Computed values

r2SCAN run on monoclinic ClO4STlZn in P21/c, no. 14 finished: size of the Cl NMR quadrupolar coupling CQ = 22.5 MHz, maximum chlorine nuclear quadrupole resonance (NQR) frequency = 11.2 MHz
r2SCAN+rVV10 run on rhombohedral CsI2K in R-3m, no. 166 finished: E_form = -1.72 eV/atom
HSE06, on the structure from LAK, of the electrons alone, at long wavelengths run on zinc-blende TeZn finished: index of refraction calculated with HSE06 = 2.720, optical birefringence from the HSE06 hybrid functional = 0.000; vs experimental value: refractive index = 2.79 (at 1000 nm, 298 K)
PET-OMAD-S (machine-learned potential) run on tetragonal Y5Zn in P4/mmm, no. 123 finished: volume = 27.9 Å³/atom
r2SCAN+U+rVV10 run on Al2TiI4Br4 in C2/m finished: E_form = -1.06 eV/atom
r2SCAN+SOC run on rhombohedral CdGaSSb in R3m, no. 160, holes in the valence band (remark: The undoped crystal's own electrons and holes change the coefficient by 10 μV/K or more up to 10¹⁸ per cm³ at 600 K and up to 10¹⁹ at 900 K, and the second set's often at heavier doping and lower temperature too. Those values hang on the gap, and on giving electrons and holes the same relaxation time. r2SCAN usually makes a gap too narrow. HSE06 gives these bands a gap of 0.68 eV) finished: peak thermoelectric power factor per relaxation time at 300 K = 3.2 ×10¹⁰ W/(m K² s), peak thermoelectric power factor per relaxation time at 600 K = 10 ×10¹⁰ W/(m K² s), peak thermoelectric power factor per relaxation time at 900 K = 21 ×10¹⁰ W/(m K² s)
r2SCAN run on Sr3Pd8Cu in R3m finished: bare Drude plasma energy = 2.97 eV, smallest eigenvalue of the unscreened plasma frequency tensor = 2.70 eV, lowest plasmon excitation energy = 9.25 eV, −Re(ε)/Im(ε) at a wavelength of 633 nm = 0.27, solar absorptance at zero transmittance = 43 %, fraction of daylight transmitted by a 10-nm-thick film = 31 %
r2SCAN+rVV10 run on iridium(111) on top of Mo-terminated molybdenum diboride (0001) (rhombohedral molybdenum diboride type) finished: reversible work per unit area to separate the interface into two free surfaces = 5.62 J/m2, work of adhesion (capped at twice the metal surface energy) = 5.62 J/m2, θc = 21 °, interfacial distance = 2.27 angstrom
r2SCAN run on monoclinic Bi3Pd8Te in Cm, no. 8 finished: E_form = -0.19 eV/atom
HSE06 run on monoclinic MnNiO12V4 in C2, no. 5 finished: computed minimum direct band gap = 2.75 eV
r2SCAN+rVV10 run on Sr2Pd in R-3m finished: crystal density = 4.07 g/cm^3, energy above the convex hull of competing phases = 56 meV atom⁻¹, cohesive energy = 3.16 eV/atom, electronic DOS g(EF) = 0.34 per eV per atom
r2SCAN with HSE06 band edges run on triclinic Ge7Si25 in P1, no. 1, tin atom occupying a germanium lattice site, 1a site (1.0, 0.99, 0.25), most favorable growth conditions for the defect finished: formation energy ΔEf with the Fermi level at the center of the bandgap = 0.53 eV
r2SCAN run on trigonal CInTaTi in P-3m1, no. 164 finished: 3d-projected local density of states at the Fermi level per eV per titanium atom = 0.38, 5d-projected local density of states at the Fermi level per eV per tantalum atom = 0.67, 5s-projected local density of states at the Fermi level per eV per indium atom = 0.009, 5p-projected local density of states at the Fermi level per eV per indium atom = 0.088, 2p-projected local density of states at the Fermi level per eV per carbon atom = 0.035
r2SCAN run on GeV4S8 in I-4m2 finished: hole effective mass in the ab plane = 3.9 m_e, mh* along c = 4.6 m_e
PBEsol run on monoclinic AlAs3Ga5N3 in Cm, no. 8 finished: volume = 16.2 Å³/atom
r2SCAN run on hexagonal CaGeZn in P-6m2, no. 187 finished: 3d orbital population per Zn atom (occupied states) = 10, barycentre of the filled part of the Zn 3d band referenced to the Fermi energy = -7.65 eV, 4s orbital population per Ge atom (occupied states) = 1.7, barycentre of the filled part of the Ge 4s band referenced to the Fermi energy = -8.60 eV, 4p orbital population per Ge atom (occupied states) = 4.3, barycentre of the filled part of the Ge 4p band referenced to the Fermi energy = -2.26 eV
r2SCAN+rVV10 run on rhombohedral BaBrSTl in R3m, no. 160 finished: energy above the hull (EAH) = 63 meV atom⁻¹, cohesive energy = 3.95 eV/atom, crystal density = 5.38 g/cm^3, spin-orbit-corrected formation energy per atom = -1.627 eV/atom
r2SCAN run on orthorhombic CNb3Si in Cmcm, no. 63 finished: Nb–C nearest-neighbor distance = 2.15 angstrom, Nb–Si nearest-neighbor distance = 2.58 angstrom
r2SCAN run on Ag3VS4 in Pmn21 finished: B0 = 58 GPa
r2SCAN run on orthorhombic F2K5O4Sb in Amm2, no. 38 finished: volume = 20.1 Å³/atom
HSE06 run on trigonal Be2CeH8Li in P-3, no. 147 finished: computed minimum direct band gap = 3.39 eV
r2SCAN+rVV10 run on molybdenum phosphide (10-10)/Bi2Al4O9(100) stack (remark: this method failed a lab check: work of separation) finished: work per unit area to separate the interface into two free surfaces = 0.22 J/m2
r2SCAN+rVV10 run on orthorhombic Cl2OPu in Immm, no. 71 finished: hole effective mass along the a axis = 0.81 m_e, mh* along c = 6.5 m_e, hole effective mass along [010] = 33 m_e
r2SCAN run on monoclinic InPdSr in C2/m, no. 12 finished: volume = 26.6 Å³/atom
HISS run on MgY2GaO in P4/mmm finished: computed band gap Eg = 0.00 eV
PBEsol run on Ca2SnPtO6 in C2/m (remark: doubtful) finished: effective mass of electrons = 1.15 m_e
r2SCAN+rVV10 with HSE06 band edges run on orthorhombic P2Si in Pbam, no. 55, missing silicon atom, Wyck. 4h, x/a = 0.19, y/b = 0.77, z/c = 0.5 finished: (−1/−2) defect level above the top of the valence band = 1.82 eV, (−1/−2) defect level below the bottom of the conduction band = 0.06 eV
r2SCAN+rVV10 run on rhombohedral As2SiTe4 in R-3m, no. 166 finished: 3p-projected local density of states at the Fermi level per eV per silicon atom = 0.038, 4s-projected local density of states at the Fermi level per eV per arsenic atom = 0.001, 4p-projected local density of states at the Fermi level per eV per arsenic atom = 0.037, 5s-projected local density of states at the Fermi level per eV per tellurium atom = 0.002, 5p-projected local density of states at the Fermi level per eV per tellurium atom = 0.023
HSE06 run on (1 0 0)-oriented tetragonal Hf2NNiZn surface in P4/nmm, no. 129, 13.6 Å thick film (remark: doubtful: it includes the strain energy of another functional's geometry) finished: surface energy γ = 1.58 J/m2
BEEF-vdW run on GeSi5 in P21/m, (001) surface, 9.5 Å film, hydrogen-capped finished: computed band gap Eg = 1.25 eV
PBEsol run on (10-10)-oriented rhombohedral AuBaPd2 surface in R-3m, no. 166, 4.0 Å thick film finished: workfunction = 3.38 eV
r2SCAN run on monoclinic Br2Cl2Hf in P2/c, no. 13, tellurium atom occupying a bromine lattice site, 1/12 substitution finished: cell spin magnetic moment = 1 μB, maximum site-projected spin moment = 0.515 μB